Crystal, Symmetry, Functional, Result
α-zinc metaphosphate, "C2/c, no. 15", HSE06, unit cell volume (36 atoms) 417.2 Å³
La3Y2, R-3m, r2SCAN+SOC, unit cell volume (hexagonal axes) 533.1 Å³; number of atoms in the cell 15
antifluorite magnesium plumbide, -, PBEsol, unit cell volume 318.2 Å³; number of formula units Z 4
As2Se3, C2, HSE06+D3, cell volume V 484.4 Å³; number of formula units Z 4
Sn₂CGe, "R3m, no. 160", PBE, "cell volume (hexagonal axes, Z = 3) 249.3 Å³"
cubic potassium cadmium fluoride, "Pm3̄m, no. 221", PET-MAD-S 1.6 (machine-learned potential), unit-cell volume 83.79 Å³; number of atoms in the cell 5
ordered SnCdSe₀.₅Te₁.₅, "I4/mmm, no. 139", PBEsol, unit cell volume 444.7 Å³; number of atoms in the cell 16
ScZr₂N₃, "C2/m, no. 12", HISS, unit cell volume (Z = 2) 139.4 Å³
Cd₅STe₄, "R3m, no. 160", Stillinger-Weber (force field), unit cell volume (hexagonal axes) 959.9 Å³; number of formula units Z 3
Na3AlAsP, C2/m, vdW-DF-C09, volume of the unit cell (Z = 4) 550.0 Å³
Ta₂W₂C₃N, "Fmm2, no. 42", PBE, cell volume 349.0 Å³; number of atoms in the cell 32; volume per atom 10.91 Å³
Mg₂CuScS₄, "Fmm2, no. 42", PBEsol, unit cell volume (Z = 4) 686.0 Å³; volume per atom 21.44 Å³
Ru₂Co₃PtAl₆, "P4/mmm, no. 123", PBEsol, cell volume (Z = 1) 149.5 Å³
InGa₅P₃As₃, "P3m1, no. 156", optB88-vdW, volume of the unit cell 284.8 Å³; number of formula units Z 1
BeOsSi, "I4mm, no. 107", LDA, volume of the unit cell (Z = 2) 66.28 Å³; volume per atom 11.05 Å³
LaCoBe₂, "R3̄m, no. 166", r2SCAN+rVV10, cell volume (hexagonal axes) 188.6 Å³; number of atoms in the cell 12
AuP₃O₈, "C2/m, no. 12", TPSS, volume of the unit cell 334.2 Å³; number of formula units Z 2
K₂TiS₃, "C2/c, no. 15", r2SCAN, unit cell volume 636.5 Å³; number of formula units Z 4
MgCd2ZnS4, Amm2, PBEsol, volume of the conventional unit cell 382.5 Å³; number of formula units Z 2
VPtS₄, "P2/m, no. 10", PBE+D3(BJ), unit cell volume 104.3 Å³; number of formula units Z 1
Am4Zr3O12, P-1, r2SCAN, conventional cell volume 268.9 Å³; number of atoms in the cell 19
CdZn2Se2Te, P3m1, r2SCAN, volume of the conventional unit cell (6 atoms) 159.5 Å³
L12 Pt₃Zn, -, PET-OMAD-S (machine-learned potential), volume of the unit cell (4 atoms) 58.08 Å³
Ta₂MoSi₂, "P4/mbm, no. 127", BEEF-vdW, unit cell volume (10 atoms) 154.1 Å³; volume per atom 15.41 Å³